First-principles data

crystal	space group	system	method	remark	result	experiment
SrGeO3	P21/c	-	r2SCAN	-	energy above hull 91 meV/atom; cohesive energy 5.27 eV/atom; density 4.67 g/cm³	SrGeO3 (triclinic, P-1): density = 4.47 g/cm³ (direct density measurement)
LaYPd4Sn2	R-3m	-	r2SCAN	-	permittivity at 633 nm (ε1) -1.4; permittivity at 633 nm (ε2) 11	-
Cr2GaC	P63/mmc	dilute Rh solute	r2SCAN	it replaces Ga; with a chemical potential of -0.42 eV for the replaced atom	heat of solution from its element -0.14 eV	-
Cu2AsS4	I-42m	-	r2SCAN	-	mean interband ε2 from 800 to 2500 nm 3.9	-
CaRu2Al2B	P4/mmm	-	r2SCAN	-	interband ε2 (0.5 eV) 26; interband ε2 (0.75 eV) 22; interband ε2 (1 eV) 20; interband ε2 (1.25 eV) 16; interband ε2 (1.5 eV) 11; interband ε2 (2 eV) 9.6	-
InGa3P2Sb2	Cc	-	WC	doubtful: it includes the strain energy of another functional's geometry	formation energy -0.1 eV/atom	-
KHg2AlSe4	I222	-	r²SCAN+rVV10	-	quadrupole coupling size (Al) 1.00 MHz; highest NQR line (Al) 0.268 MHz; field gradient Vzz (Se) 29.5 ×10²¹ V/m²; field gradient's asymmetry (Se) 0.85	-
RaCd2As2	P-3m1	-	PBEsol	-	volume 28 Å³/atom	-